First-principles data

With rev-vdW-DF2, we obtain for cubic LaPb₃Te₄ in No. 221 a cell volume V of 286.6 Å³ and a number of atoms in the cell of 8.
With r2SCAN+rVV10, we obtain for orthorhombic CsAgCuVTe₄ in No. 40 a cell volume V of 1038 Å³ and a number of formula units Z of 4.
Calculations on trigonal KNaCaO₂ in No. 164 with r2SCAN+rVV10 yield a cell volume V of 179.0 Å³ and a number of formula units Z of 2.
With HSE06, we obtain for monoclinic TlLa₂InO₆ in No. 14 a cell volume V (Z = 2) of 290.0 Å³.
Calculations on marcasite lithium superoxide with r2SCAN+rVV10 yield a cell volume V (Z = 2) of 52.56 Å³.
Calculations on triclinic MnCr₂O₆ in No. 2 with r2SCAN+U yield a cell volume V (Z = 2) of 178.2 Å³.
With r2SCAN, we obtain for hexagonal TaSnSe₂ in No. 187 a cell volume V of 94.65 Å³, a number of formula units Z of 1 and a volume per atom of 23.66 Å³.
Calculations on monoclinic Ba₂SrWO₆ in No. 12 with r2SCAN yield a cell volume V (Z = 2) of 318.4 Å³ and a volume per atom of 15.92 Å³.
With r2SCAN, we obtain for orthorhombic Ti₃ZnO in No. 63 a cell volume V of 267.8 Å³ and a number of formula units Z of 4.
Calculations on orthorhombic Sc₄FeGe₈ in No. 25 with r2SCAN yield a cell volume V (Z = 1) of 232.8 Å³.
With r2SCAN, we obtain for TlV(SO4)2 in C2/m a cell volume V of 349.0 Å³, a number of formula units Z of 2 and a volume per atom of 14.54 Å³.
Calculations on orthorhombic MgCdGa₇ in No. 44 with SevenNet-l3i5 (machine-learned potential) (remark: doubtful: it relaxed to a cell whose proportions differ from the given one's by over 8%) yield a cell volume V (18 atoms) of 353.2 Å³ and a volume per atom of 19.62 Å³.
Calculations on monoclinic InGaAlAs₃ in No. 8 with PBEsol yield a cell volume V (Z = 2) of 293.6 Å³.
Calculations on orthorhombic V₁₁Ge₈ in No. 62 with r2SCAN yield a cell volume V (76 atoms) of 1074 Å³ and a volume per atom of 14.13 Å³.
With r2SCAN, we obtain for A-type samarium sesquioxide a cell volume V of 73.60 Å³ and a number of atoms in the cell of 5.
With r2SCAN+rVV10, we obtain for LiScF4 in I41/a a cell volume V (Z = 4) of 245.5 Å³.
With HISS, we obtain for Co2ZnGe in Cmmm a cell volume V (8 atoms) of 89.57 Å³ and a volume per atom of 11.20 Å³.
Calculations on CuAgIn2S3Te in Cm with MACE-MPA-0+D3(BJ) (machine-learned potential) yield a cell volume V of 393.6 Å³ and a number of formula units Z of 2.
Calculations on monoclinic Ra₂ErPaO₆ in No. 12 with r2SCAN+rVV10 yield a cell volume V of 339.0 Å³ and a number of formula units Z of 2.
With WC, we obtain for LiPSe2 in P4/mmm a cell volume V of 72.81 Å³ and a number of atoms in the cell of 4.
With PET-OMAD-S (machine-learned potential), we obtain for cubic YCu in No. 221 a cell volume V (2 atoms) of 40.14 Å³.
With r2SCAN, we obtain for tetragonal Rb₂SiBrI₅ in No. 107 a cell volume V (Z = 2) of 717.9 Å³ and a volume per atom of 39.88 Å³.
Calculations on orthorhombic Ti₂VReS₈ in No. 44 with HSE06+D3(BJ) yield a cell volume V of 406.3 Å³ and a number of formula units Z of 2.
With r2SCAN+rVV10, we obtain for cubic NbNiSn in No. 216 a cell volume V (12 atoms) of 211.2 Å³.
With PBEsol, we obtain for orthorhombic NaSn₂Te₃ in No. 71 a cell volume V (Z = 2) of 359.3 Å³ and a volume per atom of 29.94 Å³.
Calculations on orthorhombic Cu₃AsSe₂S₂ in No. 35 with PET-OMat-S (machine-learned potential) yield a cell volume V of 325.5 Å³ and a number of atoms in the cell of 16.
With HSE06, we obtain for monoclinic Sr₂Cd₂P₃ in No. 12 a cell volume V (Z = 4) of 686.6 Å³.
With PBEsol, we obtain for orthorhombic Lu₄FeCo₃C₄ in No. 47 a cell volume V of 165.4 Å³, a number of atoms in the cell of 12 and a volume per atom of 13.78 Å³.
With PBEsol, we obtain for monoclinic Zn₆SSe₅ in No. 8 a cell volume V of 524.8 Å³, a number of atoms in the cell of 24 and a volume per atom of 21.87 Å³.
Calculations on tetragonal SmLa in No. 123 with PBEsol yield a cell volume V of 66.47 Å³, a number of atoms in the cell of 2 and a volume per atom of 33.23 Å³.
Calculations on orthorhombic Ta₂AsP in No. 44 with PET-OMat-S (machine-learned potential) yield a cell volume V of 133.9 Å³, a number of formula units Z of 2 and a volume per atom of 16.74 Å³.
With LAK, we obtain for cubic YAg₂Sn in No. 225 a cell volume V (Z = 4) of 363.9 Å³.